Computed values

Q: What does r²SCAN give for rhombohedral Mn4SbSe8 (R-3m)?
A: The DOS at E_F with SOC is 0.28 per eV per atom.

Task: estimate the r²SCAN result for trigonal Be8W3Nb (P3m1).
Answer: DOS at E_F with SOC 0.26 per eV per atom and E_coh (SOC) 5.25 eV per atom